HSE06's gap, shifted by Allen-Heine-Cardona theory (r²SCAN) and a learned potential's expansion (of a structure that only it relaxed) gives CdS4Zn3 (#121) a band gap at 300 K, with r2SCAN's phonons of 2.74 eV.